{"compound": "YPtAs-type AsBaPt", "space_group": "#194", "method": "r2SCAN+rVV10", "volume of the conventional unit cell (12 atoms) [Å³]": 307.4, "volume per atom [Å³]": 25.62}
{"compound": "GaVO4", "space_group": "P2/c", "method": "PET-OMAD-S (machine-learned potential)", "volume of the conventional unit cell [Å³]": 115.4, "number of formula units Z": 2}
{"compound": "Rb2CaCoCl6", "space_group": "R-3m", "method": "r2SCAN+U+rVV10", "volume of the conventional unit cell (hexagonal axes) [Å³]": 797.7, "number of formula units Z": 3}
{"compound": "Hf3SiC", "space_group": "Cmcm", "method": "r2SCAN", "volume of the conventional unit cell (20 atoms) [Å³]": 328.1}
{"compound": "Ba₃O₃Pt₂ScZn₂", "space_group": "#129", "method": "r2SCAN", "volume of the conventional unit cell [Å³]": 443.7, "number of atoms in the cell": 22}
{"compound": "WMoGeSi3", "space_group": "Amm2", "method": "r2SCAN", "volume of the conventional unit cell [Å³]": 165.6, "number of formula units Z": 2}
{"compound": "Bi₂Cu₃LuO₃Se₃", "space_group": "#59", "method": "r2SCAN", "volume of the conventional unit cell [Å³]": 402.2, "number of formula units Z": 2, "volume per atom [Å³]": 16.76}
{"compound": "AuCr₂GaO₄", "space_group": "#12", "method": "PBEsol", "remark": "not the ground state", "volume of the conventional unit cell [Å³]": 183.9, "number of atoms in the cell": 16}